formula	symmetry	case	method	result
Ga4PAsSb2	Pmm2	-0.75% uniaxial strain along [010]	DFT (PBEsol)	lowest optical phonon at the zone centre (negative if imaginary) 53.08 cm⁻¹
Sr10Bi4O3	No. 139	-	r2SCAN+rVV10	unscreened plasma energy of free electrons 2.22 eV; least unscreened plasma energy over polarisations 0.96 eV; lowest plasmon 1.46 eV; width of clear window above plasmon 0.00 eV; sunlight absorbed by an opaque piece 68 %; daylight through a 10 nm film 75 %